Crystal  Symmetry  Method  Remark  Result
PbSn2ZnSe4  Cm  r2SCAN  -  volume of the conventional unit cell 458.4 Å³; number of formula units Z 2
RbMnTa2O7  Pmc21  PBE+U  -  volume of the conventional unit cell 307.1 Å³; number of formula units Z 2
Y2S3 (yttrium(III) sulfide)  P-3m1  r2SCAN  -  volume of the conventional unit cell 117.5 Å³; number of formula units Z 1
Cs2LaLuO4  C2/m  r²SCAN+rVV10  -  volume of the conventional unit cell 306.9 Å³; number of atoms in the cell 16; volume per atom 19.18 Å³
TiNbF6  Fm-3m  PBEsol  -  volume of the conventional unit cell (Z = 4) 515.5 Å³
CaGa2  Fd-3m  PBEsol  -  volume of the conventional unit cell (24 atoms) 479.0 Å³
WRe3P6Sb2  Cm  SevenNet-l3i5 (machine-learned potential)  doubtful: it relaxed to a cell whose proportions differ from the given one's by over 8%  volume of the conventional unit cell (Z = 2) 388.5 Å³; volume per atom 16.19 Å³
In2SeS  Pm  PBE+D3(BJ)  -  volume of the conventional unit cell 222.2 Å³; number of formula units Z 2
CaPdAl6  P4/mmm  HSE06  -  volume of the conventional unit cell 154.6 Å³; number of formula units Z 1
ZnSnO3 (zinc metastannate)  Pnma  PET-OMat-S (machine-learned potential)  -  volume of the conventional unit cell (20 atoms) 230.0 Å³
Zr2VB4  Immm  PET-OMAD-S (machine-learned potential)  -  volume of the conventional unit cell 151.0 Å³; number of atoms in the cell 14
LaTa3O9  P6_3/m  r2SCAN  -  volume of the conventional unit cell (Z = 2) 461.2 Å³
PdMn7  Fm-3m  r2SCAN  doubtful  volume of the conventional unit cell 480.7 Å³; number of atoms in the cell 32
TlLa2NbO6  C2/m  HSE06  -  volume of the conventional unit cell (40 atoms) 644.4 Å³; volume per atom 16.11 Å³
Sr(ClO4)2  Fddd  r2SCAN  -  volume of the conventional unit cell 1116 Å³; number of formula units Z 8
Ta3ZrW2  P4/mmm  r2SCAN  -  volume of the conventional unit cell (6 atoms) 108.0 Å³; volume per atom 18.00 Å³
ZrSSe  P-6m2  PBE+D3(BJ)  -  volume of the conventional unit cell 136.6 Å³; number of atoms in the cell 6; volume per atom 22.76 Å³
TbPtC2  Amm2  PET-OMat-S (machine-learned potential)  -  volume of the conventional unit cell 111.1 Å³; number of atoms in the cell 8
Ga2VPO8  P-4  r2SCAN  -  volume of the conventional unit cell 198.8 Å³; number of formula units Z 1; volume per atom 16.57 Å³
SnB2O3F2  Cm  rev-vdW-DF2  -  volume of the conventional unit cell (16 atoms) 166.8 Å³
Ba2Ag2SnAs  P-6m2  r2SCAN  -  volume of the conventional unit cell (Z = 1) 182.9 Å³
zircon-type thorium germanate  -  HSE06  -  volume of the conventional unit cell 343.4 Å³; number of formula units Z 4
SnTe2 (tin ditelluride)  P-3m1  rVV10  -  volume of the conventional unit cell (3 atoms) 98.52 Å³
IrPtNi2Al4  I4mm  r²SCAN-L  -  volume of the conventional unit cell (16 atoms) 209.6 Å³
SrPrAl4  F-43m  BEEF-vdW  -  volume of the conventional unit cell 540.2 Å³; number of formula units Z 4
LiLaCoCu  C2  r²SCAN+rVV10  -  volume of the conventional unit cell (8 atoms) 148.1 Å³
SnSi3  P3m1  PBE+SOC  -  volume of the conventional unit cell 96.09 Å³; number of formula units Z 1; volume per atom 24.02 Å³
CsAl2F6  R-3m  r2SCAN  -  volume of the conventional unit cell (hexagonal axes) 818.6 Å³; number of atoms in the cell 54
SrAu3Zn2  P6/mmm  r2SCAN  -  volume of the conventional unit cell 120.4 Å³; number of formula units Z 1
CsZnP  P-6m2  LDA  -  volume of the conventional unit cell (Z = 1) 78.39 Å³
Ga3AlB2N6  Cm  r2SCAN  -  volume of the conventional unit cell 312.0 Å³; number of formula units Z 2; volume per atom 13.00 Å³
matlockite PbFCl  -  r2SCAN  -  volume of the conventional unit cell 122.5 Å³; number of atoms in the cell 6